Computed values

Compound, Symmetry, Theory, Orbital moment μL of V for b-axis magnetisation [μB]
monoclinic VOF, P2₁/c, r2SCAN + SOC, -0.030